First-principles data

MoMn2 [Fd-3m, no. 227]
functional: DFT (r2SCAN)
CIELAB lightness: 81
colour parameter a*: 0.00
b* value: 0.00
C*_ab: 0.00

La7BiBr12 [R-3m, no. 166]
functional: r2SCAN+rVV10
CIELAB lightness: 47
colour parameter a*: 1
b* value: -18
C*_ab: 18

Zr3SiN [Cmcm, no. 63]
functional: DFT (r2SCAN)
CIELAB lightness: 74
colour parameter a*: 1
b* value: 1
C*_ab: 1

Zr2Au [C2/m]
functional: DFT (r2SCAN)
CIELAB lightness: 80
colour parameter a*: 0.00
b* value: -1
C*_ab: 1